First-principles data

formula & space group & system & method & remark & result \\
\hline
tetragonal NaGaF$_4$ & I4$_1$/a & - & r²SCAN0 & - & formation energy -3.03 eV/atom \\
tetragonal Ni$_8$Sn & I4/mmm & double counting: fixed, kelvin: 600 & PBEsol+DMFT at 600 K with a fixed double counting & - & magnetic ions' share of the states at the poorer edge of the gap by DMFT, taken as 0 if there is no gap or a wide band sets it 0.0 % \\
trigonal ordered In$_{0.5}$Al$_{0.5}$P & P3m1 & - & PBEsol & - & lattice constant a 3.999 Å; lattice constant c 6.587 Å; density 3.708 g/cm³; mean distance to the nearest neighbour 2.412 Å; shortest distance from In to its first shell of neighbours 2.499 Å; longest distance from In to its first shell of neighbours 2.549 Å \\
tetragonal BaPt$_2$Al$_2$ & I4/mmm & wavelength: 633, thickness: 10 & PBEsol, for the best-conducting or the mean polarisation & above a zero of ε1 at 2.88 eV that is too damped to count & energy of the lowest plasmon for the best-conducting or the mean polarisation 11.94 eV \\